## AgAu3Sn in Cmcm, #63
r2SCAN results
per-atom electron population of the occupied Sn(5p) states: 2.9
tin 5p band centre (filled states only, Fermi level at zero): -4.08 eV

## Sr2Ta2O5N in P4/mmm, #123
r2SCAN results
per-atom electron population of the occupied Ta(5d) states: 2.7
tantalum 5d band centre (filled states only, Fermi level at zero): -6.21 eV
per-atom electron population of the occupied O(2p) states: 5.1
oxygen 2p band centre (filled states only, Fermi level at zero): -6.28 eV
per-atom electron population of the occupied N(2p) states: 4.3
nitrogen 2p band centre (filled states only, Fermi level at zero): -4.37 eV

## Rh5Pt4 in I4/mmm, #139
r2SCAN results
per-atom electron population of the occupied Rh(4d) states: 8.1
rhodium 4d band centre (filled states only, Fermi level at zero): -2.97 eV
per-atom electron population of the occupied Pt(5d) states: 8.9
platinum 5d band centre (filled states only, Fermi level at zero): -3.76 eV

## NaPb2LaI8 in P2/m
r2SCAN+rVV10 results
per-atom electron population of the occupied Pb(6s) states: 2.0
band center ε_6s − E_VBM of occupied Pb states: -6.84 eV
per-atom electron population of the occupied Pb(6p) states: 1.6
per-atom electron population of the occupied La(5d) states: 1.7
per-atom electron population of the occupied La(4f) states: 0.2
band center ε_4f − E_VBM of occupied La states: -0.97 eV

## Li2PaUN4 in I-4m2, #119
r2SCAN results
per-atom electron population of the occupied U(5f) states: 2.6
band center ε_5f − E_VBM of occupied U states: -1.89 eV
per-atom electron population of the occupied N(2p) states: 3.9
band center ε_2p − E_VBM of occupied N states: -3.40 eV

## Rb2PbS2 in P21/c, #14
r2SCAN+rVV10 results
per-atom electron population of the occupied Rb(4p) states: 6.0
band center ε_4p − E_VBM of occupied Rb states: -10.79 eV
per-atom electron population of the occupied Pb(6s) states: 1.8
band center ε_6s − E_VBM of occupied Pb states: -7.11 eV
per-atom electron population of the occupied Pb(6p) states: 1.9
per-atom electron population of the occupied S(3p) states: 5.0

## YMg4Pt2 in P42/mnm, #136
r2SCAN results
per-atom electron population of the occupied Y(4d) states: 2.1
yttrium 4d band centre (filled states only, Fermi level at zero): -2.38 eV
per-atom electron population of the occupied Pt(5d) states: 9.4
platinum 5d band centre (filled states only, Fermi level at zero): -3.39 eV

## YAlB4 in Pbam, #55
r2SCAN results
per-atom electron population of the occupied Y(4d) states: 2.1
yttrium 4d band centre (filled states only, Fermi level at zero): -4.29 eV
per-atom electron population of the occupied Al(3p) states: 1.5
aluminum 3p band centre (filled states only, Fermi level at zero): -6.75 eV
per-atom electron population of the occupied B(2p) states: 2.6
boron 2p band centre (filled states only, Fermi level at zero): -4.82 eV